First-principles data

We ran GFN1-xTB (tight binding) on CuAg3I4 (P-43m) and found that its unit cell volume is 274.2 Å³ and its number of atoms in the cell is 8. We ran PBEsol on Al<sub>3</sub>Ga<sub>3</sub>As<sub>5</sub>N (P31m, trigonal) and found that its unit cell volume is 241.5 Å³ and its number of formula units Z is 1. When C11Si (Cm) is calculated with PBE, the unit cell volume is 156.0 Å³ and the number of formula units Z is 2. When PbInNb<sub>6</sub> (Pm-3, cubic) is calculated with PBEsol, the unit cell volume is 147.2 Å³ and the number of atoms in the cell is 8. When RbBa2Bi3O9 (P-3m1) is calculated with r2SCAN, the unit cell volume (15 atoms) is 241.5 Å³. When Cr5W2 (I4/mmm) is calculated with PBEsol, the unit cell volume is 175.7 Å³, the number of atoms in the cell is 14 and the volume per atom is 12.55 Å³. We ran PBE on CuV<sub>2</sub>Si<sub>4</sub> (Cmcm, orthorhombic) and found that its unit cell volume (Z = 4) is 362.9 Å³. We ran r2SCAN on aluminum antimonide (F-43m, cubic) and found that its unit cell volume (8 atoms) is 235.8 Å³.